DFT results

Q: What does r2SCAN with HSE06 band edges give for S replacing F in F8Sc2Sr [C2/m] (at (0, 0.26, 0), Wyckoff 4g, synthesis conditions most conducive to this defect) (remark: further charges may be stable)?
A: The formation energy with Fermi level at valence band top (charge +3) is -6.29 eV, the formation energy with Fermi level at valence band top (charge +2) is -3.00 eV, the formation energy with Fermi level at valence band top (charge 0) is 3.42 eV and the formation energy with Fermi level at valence band top (charge -1) is 7.83 eV.